* CsAgF<sub>3</sub> perovskite: MACE-MPA-0 (machine-learned potential) cell volume 371.6 Å³, number of formula units Z 4, volume per atom 18.58 Å³
* SnSi<sub>2</sub> (space group C2/m): DFT-PBE cell volume 300.0 Å³, number of atoms in the cell 12
* Cu3Au-type PtCu<sub>3</sub>: DFT-PBE cell volume (4 atoms) 52.17 Å³
* Sr<sub>4</sub>Mg<sub>3</sub>Al<sub>5</sub> (space group P6<sub>3</sub>/mmc): r2SCAN+rVV10 cell volume 624.7 Å³, number of atoms in the cell 24, volume per atom 26.03 Å³
* GaHf3N2 (space group P63/mmc): DFT-r2SCAN cell volume (12 atoms) 170.0 Å³
* TeS (space group P1): r2SCAN+rVV10 cell volume 171.6 Å³, number of formula units Z 3, volume per atom 28.60 Å³
* delta-TaN (space group Fm-3m): SevenNet-0 (machine-learned potential) cell volume 86.46 Å³, number of atoms in the cell 8, volume per atom 10.81 Å³
* CsGeCl3 (space group P63mc): HSEsol cell volume (10 atoms) 345.7 Å³
* ZrGeH<sub>3</sub> (space group Cmcm): DFT-PBE cell volume (20 atoms) 207.5 Å³
* Cs<sub>2</sub>BeI<sub>5</sub> (space group Cm): r2SCAN+rVV10 cell volume (Z = 2) 734.1 Å³, volume per atom 45.88 Å³
* GaAl<sub>2</sub>SbAs<sub>2</sub> (space group P3m1): PET-OMAD-S (machine-learned potential) cell volume (Z = 1) 149.2 Å³
* Na<sub>2</sub>SbOF<sub>5</sub> (space group Pmn2<sub>1</sub>): r2SCAN+rVV10 cell volume 249.5 Å³, number of formula units Z 2
* WTi<sub>2</sub>Si<sub>2</sub>C<sub>5</sub> (space group R3m): DFT-r2SCAN cell volume (hexagonal axes) 359.0 Å³, number of atoms in the cell 30
* Ag3RhCl6 (space group R-3): DFT-r2SCAN cell volume (hexagonal axes, 60 atoms) 1378 Å³
* TaGe2 (space group P6222): PET-MAD-S 1.6 (machine-learned potential) cell volume (Z = 3) 143.3 Å³
* α-CsCl (space group Pm-3m): DFT-r2SCAN cell volume (Z = 1) 70.91 Å³, volume per atom 35.46 Å³
* Dy<sub>5</sub>NiPb<sub>3</sub> (space group P6<sub>3</sub>/mcm): DFT-PBE cell volume 487.4 Å³, number of atoms in the cell 18, volume per atom 27.08 Å³
* InCuO (space group Cmme): SevenNet-0 (machine-learned potential) cell volume 210.9 Å³, number of formula units Z 4
* MgRuPtIn (space group P4/mmm): SevenNet-0 (machine-learned potential) (remark: doubtful: it relaxed to a cell whose proportions differ from the given one's by over 8%) cell volume 266.7 Å³, number of atoms in the cell 16, volume per atom 16.67 Å³
* Ca2GeSi (space group Amm2): DFT-r2SCAN cell volume 192.7 Å³, number of formula units Z 2, volume per atom 24.09 Å³
* BiVTe<sub>4</sub> (space group P-6m2): PBE+D3(BJ) cell volume 162.7 Å³, number of formula units Z 1
* Nb4Mo3Ni2 (space group P-3m1): HISS cell volume (9 atoms) 139.3 Å³
* AgTlSTe (space group P1): PET-OMat-S (machine-learned potential) cell volume 497.0 Å³, number of formula units Z 4, volume per atom 31.06 Å³
* Co<sub>2</sub>Cl<sub>3</sub>I<sub>3</sub> (space group Amm2): rev-vdW-DF2 cell volume 428.0 Å³, number of formula units Z 2
* Ba3Mn2O8 (space group R-3m): DFT-HSE06 cell volume (hexagonal axes) 608.1 Å³, number of formula units Z 3
* bismuth selenide (space group P2<sub>1</sub>/m): optB88-vdW cell volume 312.3 Å³, number of atoms in the cell 10, volume per atom 31.23 Å³
* SnGeO4 (space group Pbcn): r2SCAN+rVV10 cell volume 251.8 Å³, number of formula units Z 4, volume per atom 10.49 Å³
* 10H-zinc sulfide: DFT-r2SCAN cell volume (20 atoms) 391.4 Å³, volume per atom 19.57 Å³
* La<sub>7</sub>Y<sub>24</sub>VO<sub>48</sub> (space group R-3): DFT-HSE06 cell volume (hexagonal axes, 240 atoms) 3691 Å³, volume per atom 15.38 Å³
* Ti<sub>2</sub>GeO<sub>6</sub> (space group P-31m): B3LYP cell volume 89.28 Å³, number of formula units Z 1
* TiWMoAl (space group F-43m): AM05 cell volume (16 atoms) 243.9 Å³, volume per atom 15.24 Å³
* rutile tungsten dioxide: WC cell volume 65.80 Å³, number of formula units Z 2